Calculated properties

| Crystal | Space group | Case | Functional | Power conversion efficiency under 405 nm laser illumination [%] | Open-circuit voltage under 405 nm laser illumination [V] | Short-circuit current density Jsc normalized to laser irradiance at 405 nm [mA/W] | J–V curve fill factor at a laser wavelength of 405 nm [%] |
|---|---|---|---|---|---|---|---|
| Na2PdS2 | Cmc2_1, no. 36 | light: 405, lifetime: 1, gap: G0W0, bands: semilocal | a photovoltaic cell's simulation (drift-diffusion, with G0W0's gap and AMSET on r²SCAN's bands) | 52.0 | 1.83 | 321 | 89 |